Calculated properties

rhombohedral magnesium manganese vanadium oxide (Mg₇Mn₅V₄O₁₆) in R3m, #160 by r²SCAN+U → density 4.69 g/cm^3, decomposition energy (negative if stable) 45 meV per atom
amorphous In52Ga34W14 oxide by r²SCAN+rVV10 (remark: a learned potential made the glass) → density 6.429 g/cm^3, E-modulus 92.279 GPa, average cation coordination number 5.287, mean bond distance 2.035 Å, ΔE_f -1.946 eV per atom
rhombohedral tellurium hexafluoride (TeF₆) in R3̄, #148 by r²SCAN+rVV10 → density 4.17 g/cm^3, decomposition energy (negative if stable) -575 meV per atom, cohesive energy 3.34 eV per atom; vs lab value: TeF6 (phase not stated): density 4.006 g/cm³ (82 K)
tetragonal intermetallic SrTiCu in P4/nmm, #129 by DFT-r2SCAN → density 3.92 g/cm^3, decomposition energy (negative if stable) 27 meV per atom, cohesive energy 3.53 eV per atom, electronic DOS g(E_F) 0.64 per eV per atom